Simulation summary

When Te₂S₅ (P2₁2₁2₁) is calculated with r2SCAN, the magnetic moment is 0.00 μB/formula unit. When Ta₂FeS₆ (Cm) is calculated with r2SCAN+rVV10, the net magnetic moment is 0.00 μB per formula unit. When MnIn2 (P4/mmm) is calculated with PBEsol (remark: other calculations of this phase find no net moment), the net magnetic moment is 2.07 μB per formula unit. When RbPaCl6 (R-3) is calculated with r2SCAN+rVV10, the total magnetic moment per formula unit is 0.00 μB. We ran r2SCAN+rVV10 on HfCs₂Cl₆ (P3̄m1) and found that its magnetic moment is 0.00 μB per formula unit. When pyrite-type RuSe₂ is calculated with r2SCAN, the magnetic moment is 0.00 μB/formula unit. When RhBaSbO₆ (P312) is calculated with PBEsol (remark: other calculations of this phase find no net moment), the total spin moment per formula unit is 2.00 μB. We ran r2SCAN on PbCr (P2₁3) (remark: not the ground state) and found that its magnetic moment is 4.08 μB/formula unit. When BiGdO₂Br₂ (P4mm) is calculated with r2SCAN+rVV10, the total spin moment is 0.00 μB/formula unit. When Cu₄Ca₃Si₄ (Immm) is calculated with r2SCAN, the magnetic moment is 0.00 μB per formula unit. When chalcopyrite BeSiN₂ is calculated with r2SCAN, the net moment per formula unit is 0.00 μB. When Al₃U₂C₄ (P6₃/mmc) is calculated with r2SCAN, the net magnetic moment is 0.00 μB/formula unit.